Computed values

formula, space group, theory, remark, result
Ba2 Bi2 Zn1, Ibam, HSE06 + spin-orbit coupling, -, ni at 300 K 3.5e+19 cm⁻³; ni at 600 K 5.8e+19 cm⁻³; ni at 900 K 9.1e+19 cm⁻³
Sr6Si2NF, Fm-3m, HSE06 + spin-orbit coupling, -, ni at 300 K 2.5e+15 cm⁻³; ni at 600 K 3.8e+17 cm⁻³; ni at 900 K 2.9e+18 cm⁻³
Ag3 Se3 Y1, R3̄, HSE06 + spin-orbit coupling, -, ni at 900 K 3e+15 cm⁻³
O1 S1 Sb2 Se1, C2/m, r2SCAN + spin-orbit coupling, "The undoped crystal's own electrons and holes change the coefficient by 10 μV/K or more up to 10¹⁸ per cm³ at 900 K, and the second set's often at heavier doping and lower temperature too. Those values hang on the gap, and on giving electrons and holes the same relaxation time. r2SCAN usually makes a gap too narrow. HSE06 gives these bands a gap of 1.57 eV", ni at 600 K 1.2e+15 cm⁻³; ni at 900 K 1.2e+17 cm⁻³
Cu2 Ga1 O4 Sc1, P3̄m1, r2SCAN + spin-orbit coupling, "The undoped crystal's own electrons and holes change the coefficient by 10 μV/K or more up to 10¹⁸ per cm³ at 900 K, and the second set's often at heavier doping and lower temperature too. Those values hang on the gap, and on giving electrons and holes the same relaxation time. r2SCAN usually makes a gap too narrow. HSE06 gives these bands a gap of 2.50 eV", ni at 900 K 6.5e+16 cm⁻³
ordered Hg₀.₅Cd₀.₅S, Pna2₁, HSE06 + spin-orbit coupling, -, ni at 900 K 8.6e+15 cm⁻³
KY2CuS4, Cmcm, r2SCAN + spin-orbit coupling, "The undoped crystal's own electrons and holes change the coefficient by 10 μV/K or more up to 10¹⁸ per cm³ at 900 K, and the second set's often at heavier doping and lower temperature too. Those values hang on the gap, and on giving electrons and holes the same relaxation time. r2SCAN usually makes a gap too narrow", ni at 600 K 1.2e+15 cm⁻³; ni at 900 K 1.2e+17 cm⁻³
ilmenite AgBiO₃, -, r2SCAN + spin-orbit coupling, "The undoped crystal's own electrons and holes change the coefficient by 10 μV/K or more up to 10²¹ per cm³ at 300 K, up to 10²¹ at 600 K and up to 10²¹ at 900 K, and the second set's often at heavier doping and lower temperature too. Those values, of which some even have their sign reversed, hang on the overlap, and on giving electrons and holes the same relaxation time. r2SCAN can close a real gap. HSE06 gives these bands no gap", ni at 300 K 2.3e+20 cm⁻³; ni at 600 K 3.6e+20 cm⁻³; ni at 900 K 5e+20 cm⁻³
Rb2SiAs2, Ibam, HSE06 + spin-orbit coupling, -, ni at 900 K 4e+15 cm⁻³
In4 Pb1 Sr3, Cmcm, HSE06 + spin-orbit coupling, -, ni at 300 K 3.2e+20 cm⁻³; ni at 600 K 3.7e+20 cm⁻³; ni at 900 K 4.6e+20 cm⁻³
rock-salt YN, -, HSE06 + spin-orbit coupling, -, ni at 600 K 1.7e+15 cm⁻³; ni at 900 K 1.1e+17 cm⁻³
As1 Cu1 Na2, Cmcm, HSE06 + spin-orbit coupling, -, ni at 600 K 1.8e+14 cm⁻³; ni at 900 K 2.5e+16 cm⁻³
PtSi3As2, P1, r2SCAN + spin-orbit coupling, "The undoped crystal's own electrons and holes change the coefficient by 10 μV/K or more up to 10¹⁸ per cm³ at 600 K and up to 10¹⁹ at 900 K, and the second set's often at heavier doping and lower temperature too. Those values, of which some even have their sign reversed, hang on the gap, and on giving electrons and holes the same relaxation time. r2SCAN usually makes a gap too narrow. HSE06 gives these bands a gap of 0.76 eV", ni at 300 K 5.2e+14 cm⁻³; ni at 600 K 3e+17 cm⁻³; ni at 900 K 3.8e+18 cm⁻³
Sn4 Sr1 Te5, Immm, HSE06 + spin-orbit coupling, -, ni at 300 K 1.9e+14 cm⁻³; ni at 600 K 9.7e+16 cm⁻³; ni at 900 K 1.5e+18 cm⁻³
chalcopyrite CuGaSe₂, -, HSE06 + spin-orbit coupling, -, ni at 900 K 6.6e+15 cm⁻³
Ca5P3F, P63/mcm, HSE06 + spin-orbit coupling, -, ni at 900 K 1.7e+16 cm⁻³
2H-MoS2, P63/mmc, r2SCAN + spin-orbit coupling, "The undoped crystal's own electrons and holes change the coefficient by 10 μV/K or more up to 10¹⁸ per cm³ at 900 K, and the second set's often at heavier doping and lower temperature too. Those values hang on the gap, and on giving electrons and holes the same relaxation time. r2SCAN usually makes a gap too narrow. HSE06 gives these bands a gap of 1.46 eV", ni at 600 K 6.7e+15 cm⁻³; ni at 900 K 3.6e+17 cm⁻³
As4 In2 Sn1 Zn1, I4̄2m, HSE06 + spin-orbit coupling, -, ni at 300 K 8.2e+13 cm⁻³; ni at 600 K 3.6e+16 cm⁻³; ni at 900 K 3.9e+17 cm⁻³
As1 Cd2 Ge2 P3, C2, HSE06 + spin-orbit coupling, -, ni at 900 K 3.3e+15 cm⁻³
As1 Ba2 Ga1 Sn1, P2₁/m, r2SCAN + spin-orbit coupling, "The undoped crystal's own electrons and holes change the coefficient by 10 μV/K or more up to 10¹⁹ per cm³ at 300 K, up to 10²⁰ at 600 K and up to 10²⁰ at 900 K, and the second set's often at heavier doping and lower temperature too. Those values hang on the gap, and on giving electrons and holes the same relaxation time. r2SCAN usually makes a gap too narrow. HSE06 gives these bands a gap of 0.22 eV", ni at 300 K 8.1e+18 cm⁻³; ni at 600 K 3.3e+19 cm⁻³; ni at 900 K 7.6e+19 cm⁻³
LiCa₂C₃H, P4/mbm, r2SCAN + spin-orbit coupling, -, ni at 900 K 5.4e+15 cm⁻³
Mo1 Se6 Te2 W3, P6̄m2, r2SCAN + spin-orbit coupling, "The undoped crystal's own electrons and holes change the coefficient by 10 μV/K or more up to 10¹⁸ per cm³ at 600 K and up to 10¹⁹ at 900 K, and the second set's often at heavier doping and lower temperature too. Those values, of which some even have their sign reversed, hang on the gap, and on giving electrons and holes the same relaxation time. r2SCAN usually makes a gap too narrow. HSE06 gives these bands a gap of 1.08 eV", ni at 600 K 9.7e+16 cm⁻³; ni at 900 K 2.5e+18 cm⁻³
Ag2 Ba1 S1 Si1 Te3, Cm, r2SCAN + spin-orbit coupling, "The undoped crystal's own electrons and holes change the coefficient by 10 μV/K or more up to 10¹⁸ per cm³ at 900 K, and the second set's often at heavier doping and lower temperature too. Those values hang on the gap, and on giving electrons and holes the same relaxation time. r2SCAN usually makes a gap too narrow. HSE06 gives these bands a gap of 1.28 eV", ni at 600 K 6.2e+15 cm⁻³; ni at 900 K 2e+17 cm⁻³
Au1 Sr1 Te3 Y1, P2₁/m, HSE06 + spin-orbit coupling, -, ni at 600 K 1.1e+16 cm⁻³; ni at 900 K 2.9e+17 cm⁻³
Cu2 S3 Sn1, Cmc2₁, r2SCAN + spin-orbit coupling, "The undoped crystal's own electrons and holes change the coefficient by 10 μV/K or more up to 10¹⁹ per cm³ at 300 K, up to 10²⁰ at 600 K and up to 10²⁰ at 900 K, and the second set's often at heavier doping and lower temperature too. Those values, of which some even have their sign reversed, hang on the gap, and on giving electrons and holes the same relaxation time. r2SCAN usually makes a gap too narrow. HSE06 gives these bands a gap of 0.70 eV", ni at 300 K 1.6e+18 cm⁻³; ni at 600 K 9e+18 cm⁻³; ni at 900 K 3e+19 cm⁻³
Ag1 In1 Se2, R3̄m, HSE06 + spin-orbit coupling, -, ni at 300 K 3.5e+18 cm⁻³; ni at 600 K 3.7e+19 cm⁻³; ni at 900 K 9.6e+19 cm⁻³
SrIn2N2, P63/mmc, r2SCAN + spin-orbit coupling, "The undoped crystal's own electrons and holes change the coefficient by 10 μV/K or more up to 10¹⁹ per cm³ at 900 K, and the second set's often at heavier doping and lower temperature too. Those values hang on the gap, and on giving electrons and holes the same relaxation time. r2SCAN usually makes a gap too narrow. HSE06 gives these bands a gap of 1.12 eV", ni at 600 K 4e+16 cm⁻³; ni at 900 K 6e+17 cm⁻³
TaFeP, Pnma, r2SCAN + spin-orbit coupling, "The undoped crystal's own electrons and holes change the coefficient by 10 μV/K or more up to 10²¹ per cm³ at 300 K, up to 10²¹ at 600 K and up to 10²¹ at 900 K, and the second set's often at heavier doping and lower temperature too. Those values, of which some even have their sign reversed, hang on the overlap, and on giving electrons and holes the same relaxation time. r2SCAN can close a real gap. HSE06 gives these bands no gap", ni at 300 K 1.1e+21 cm⁻³; ni at 600 K 1.2e+21 cm⁻³; ni at 900 K 1.5e+21 cm⁻³
Cd2Zn2Te3Se, C2, r2SCAN + spin-orbit coupling, -, ni at 600 K 1.6e+14 cm⁻³; ni at 900 K 1.4e+16 cm⁻³
Sr1 Te2, I4/mcm, HSE06 + spin-orbit coupling, -, ni at 600 K 2.2e+16 cm⁻³; ni at 900 K 6.7e+17 cm⁻³
ordered In₀.₅Al₀.₅Te, I4/mcm, r2SCAN + spin-orbit coupling, "The undoped crystal's own electrons and holes change the coefficient by 10 μV/K or more up to 10¹⁹ per cm³ at 300 K, up to 10¹⁹ at 600 K and up to 10²⁰ at 900 K, and the second set's often at heavier doping and lower temperature too. Those values hang on the gap, and on giving electrons and holes the same relaxation time. r2SCAN usually makes a gap too narrow. HSE06 gives these bands a gap of 0.18 eV", ni at 300 K 3e+18 cm⁻³; ni at 600 K 1.5e+19 cm⁻³; ni at 900 K 3.3e+19 cm⁻³
O3 Rb2 Sn2, R3̄m, HSE06 + spin-orbit coupling, -, ni at 900 K 7.4e+14 cm⁻³